Calculated properties

Calculations on CdSiO<sub>3</sub> (cadmium metasilicate) [R-3c] with BLYP+D3(BJ) yield a unit-cell volume (hexagonal axes, 30 atoms) of 285.4 Å³ and a volume per atom of 9.512 Å³.

With SOGGA, we obtain for gamma′-trinickel aluminide [Pm-3m] a cell volume of 43.29 Å³, a number of atoms in the cell of 4 and a volume per atom of 10.82 Å³.

With r2SCAN+rVV10, we obtain for BiInS<sub>3</sub> [Pnma] a cell volume (Z = 4) of 495.6 Å³ and a volume per atom of 24.78 Å³.

With DFT (r2SCAN), we obtain for ZrTi<sub>2</sub>Pd<sub>3</sub>GeSi<sub>2</sub> [Cm] a unit cell volume of 316.0 Å³ and a number of formula units Z of 2.

Calculations on LiPbF<sub>3</sub> [R3c] with DFT (r2SCAN) yield a conventional cell volume (hexagonal axes) of 368.1 Å³, a number of atoms in the cell of 30 and a volume per atom of 12.27 Å³.

With DFT (r2SCAN), we obtain for wurtzite InN [P63mc] a unit cell volume of 62.59 Å³, a number of formula units Z of 2 and a volume per atom of 15.65 Å³.

Calculations on W5Re2 [C2/m] with EAM (force field) yield a conventional cell volume (14 atoms) of 209.8 Å³.

Calculations on Sr<sub>2</sub>Sn(OH)<sub>8</sub> [P2<sub>1</sub>/c] with r2SCAN+rVV10 yield a unit cell volume of 378.5 Å³ and a number of formula units Z of 2.

Calculations on zinc-blende GaP [F-43m] with DFT (LDA) yield a unit cell volume of 157.0 Å³, a number of formula units Z of 4 and a volume per atom of 19.63 Å³.

Calculations on Cd<sub>2</sub>GaF<sub>7</sub> [P2<sub>1</sub>/c] with DFT (r2SCAN) yield a unit-cell volume (40 atoms) of 470.4 Å³.

With PET-OMat-S (machine-learned potential), we obtain for C49 zirconium disilicide a conventional cell volume (Z = 4) of 202.1 Å³ and a volume per atom of 16.84 Å³.

Calculations on PdNi<sub>6</sub> [R-3m] with MEAM (force field) yield a unit cell volume (hexagonal axes, 21 atoms) of 244.6 Å³.

Calculations on SrPdPt<sub>4</sub> [P-6m2] with DFT (r2SCAN) yield a cell volume V of 111.5 Å³ and a number of atoms in the cell of 6.

With MACE-MPA-0 (machine-learned potential), we obtain for Ga<sub>2</sub>In<sub>3</sub>N<sub>5</sub> [R3m] a volume of the conventional unit cell (hexagonal axes) of 430.5 Å³, a number of formula units Z of 3 and a volume per atom of 14.35 Å³.

With MACE-MPA-0 (machine-learned potential), we obtain for Ca<sub>4</sub>Cu<sub>2</sub>S<sub>3</sub>O<sub>3</sub> [C2] a cell volume of 412.7 Å³ and a number of atoms in the cell of 24.

Calculations on Ba8SrIn4N [I4/m] with DFT (r2SCAN) yield a volume of the unit cell of 1158 Å³, a number of formula units Z of 2 and a volume per atom of 41.37 Å³.

Calculations on Ti2NbGa2 [P4/mbm] with HSEsol yield a cell volume of 158.3 Å³ and a number of formula units Z of 2.

Calculations on Hf<sub>3</sub>TiO<sub>8</sub> [Pmmm] with rev-vdW-DF2 yield a unit cell volume (12 atoms) of 124.3 Å³ and a volume per atom of 10.35 Å³.

Calculations on CoPdNi [P3m1] with EAM (force field) yield a unit cell volume (Z = 1) of 37.65 Å³.

Calculations on RbInH<sub>2</sub> [Pmma] with DFT (r2SCAN) yield a volume of the unit cell (Z = 2) of 182.7 Å³ and a volume per atom of 22.84 Å³.

With DFT (PBE), we obtain for NbAs [Fm-3m] a cell volume (Z = 4) of 147.7 Å³.

With HISS, we obtain for BaSrCa4La2Ni2 [I4/mmm] a unit-cell volume of 754.4 Å³ and a number of formula units Z of 2.

With r2SCAN+rVV10, we obtain for LiInSn<sub>2</sub>Br<sub>6</sub> [R3] a unit cell volume (hexagonal axes, 30 atoms) of 972.3 Å³.

Calculations on K4NaLiB2P4 [Cm] with MACE-MPA-0 (machine-learned potential) yield a volume of the unit cell (24 atoms) of 612.9 Å³.